{"formula": "Ti8Ge", "sg": "P-62m", "xc": "DFT-r2SCAN", "net magnetisation [μB per formula unit]": 0.22}
{"formula": "RbTiO2", "sg": "I-42d", "xc": "DFT-r2SCAN", "net magnetisation [μB per formula unit]": 1.0}